r²SCAN predicts that CaGe2Pt2 (space group P4/nmm, no. 129) has a CIELAB lightness L* of 83, a redness (a*) of -2, a b* of 16 and a metric chroma C*ab of 16.
r²SCAN predicts that Bi2TeZr3 (space group Cmcm, no. 63) has a CIELAB lightness L* of 76, a redness (a*) of 0.00, a b* of 4 and a metric chroma C*ab of 4.
r²SCAN predicts that Cr2NiRu (space group P4/mmm, no. 123) has a CIELAB lightness L* of 84, a redness (a*) of -2, a b* of 1 and a metric chroma C*ab of 2.
r²SCAN gives GeMg3Rh4 (space group P4/mmm, no. 123) a CIELAB lightness L* of 79, a redness (a*) of 0.00, a b* of 5 and a metric chroma C*ab of 5.
r²SCAN predicts that Al4PdSc5 (space group P4/mmm, no. 123) has a CIELAB lightness L* of 81, a redness (a*) of 0.00, a b* of 4 and a metric chroma C*ab of 4.
r²SCAN predicts that TiPdZn (space group P-3m1) has a CIELAB lightness L* of 79, a redness (a*) of -4, a b* of 10 and a metric chroma C*ab of 11.
r²SCAN predicts that Ba2CuPd2 (space group Immm, no. 71) has a CIELAB lightness L* of 71, a redness (a*) of 5, a b* of -2 and a metric chroma C*ab of 5.
r²SCAN gives AlPt4YZn2 (space group R-3m, no. 166) a CIELAB lightness L* of 83, a redness (a*) of -1, a b* of 7 and a metric chroma C*ab of 7.
r²SCAN predicts that CHf2S (space group R3m, no. 160) has a CIELAB lightness L* of 71, a redness (a*) of 2, a b* of 8 and a metric chroma C*ab of 8.
r²SCAN gives Sc3PtIn3Ge2 (space group P-62m) a CIELAB lightness L* of 77, a redness (a*) of 3, a b* of -1 and a metric chroma C*ab of 3.
r²SCAN predicts that AgAuLa2Si2 (space group P-6m2, no. 187) has a CIELAB lightness L* of 70, a redness (a*) of 4, a b* of 2 and a metric chroma C*ab of 5.
r²SCAN gives Ga2LaMgNi (space group Imm2, no. 44) a CIELAB lightness L* of 77, a redness (a*) of 1, a b* of -1 and a metric chroma C*ab of 1.
r²SCAN gives Cu4Ge2La3Sn2 (space group Immm, no. 71) a CIELAB lightness L* of 75, a redness (a*) of 2, a b* of -2 and a metric chroma C*ab of 2.
r²SCAN predicts that Ga4La3Zn7 (space group C2/m, no. 12) has a CIELAB lightness L* of 83, a redness (a*) of -1, a b* of 3 and a metric chroma C*ab of 3.
r²SCAN predicts that HfN4TaY2 (space group P2/m, no. 10) has a CIELAB lightness L* of 88, a redness (a*) of -7, a b* of 38 and a metric chroma C*ab of 38.
r²SCAN gives Nd2Ni7P4 (space group Pmn21) a CIELAB lightness L* of 73, a redness (a*) of 3, a b* of 5 and a metric chroma C*ab of 6.
r²SCAN gives MgNi3Sc2 (space group P4/mmm, no. 123) a CIELAB lightness L* of 70, a redness (a*) of 6, a b* of 2 and a metric chroma C*ab of 6.
r²SCAN predicts that CuIrRhSn (space group F-43m, no. 216) has a CIELAB lightness L* of 78, a redness (a*) of -2, a b* of 8 and a metric chroma C*ab of 8.
r²SCAN predicts that Ni5Pt (space group P-62m, no. 189) has a CIELAB lightness L* of 86, a redness (a*) of 1, a b* of 1 and a metric chroma C*ab of 1.
r²SCAN gives MgPdSn (space group Pnma) a CIELAB lightness L* of 81, a redness (a*) of 5, a b* of 11 and a metric chroma C*ab of 12.
r²SCAN gives B2Nb5Sn (space group I4/mcm, no. 140) a CIELAB lightness L* of 77, a redness (a*) of 2, a b* of 4 and a metric chroma C*ab of 4.
r²SCAN gives Al5Ni2Ti4 (space group P2/m, no. 10) a CIELAB lightness L* of 80, a redness (a*) of 1, a b* of 4 and a metric chroma C*ab of 4.
r²SCAN gives Cu2Ir2Zn5 (space group P-1, no. 2) a CIELAB lightness L* of 80, a redness (a*) of -2, a b* of 4 and a metric chroma C*ab of 4.
r²SCAN gives RhSn3Y (space group I4mm, no. 107) a CIELAB lightness L* of 81, a redness (a*) of 0.00, a b* of 2 and a metric chroma C*ab of 2.